{"formula": "SnTe", "sg": "R3m", "xc": "r²SCAN+rVV10", "volume of the conventional unit cell (hexagonal axes, 6 atoms) [Å³]": 191.6}
{"formula": "Sr₂HfSnO₆", "sg": "Fm3̄m, No. 225", "xc": "DFT (PBE)", "volume of the unit cell [Å³]": 563.1, "number of formula units Z": 4}
{"formula": "ScGe2", "sg": "Cmcm", "xc": "DFT (PBEsol)", "conventional cell volume [Å³]": 213.2, "number of atoms in the cell": 12}
{"formula": "Co₄CuNi₃P₄", "sg": "I4̄2m, No. 121", "xc": "DFT (r2SCAN)", "unit cell volume (24 atoms) [Å³]": 259.3}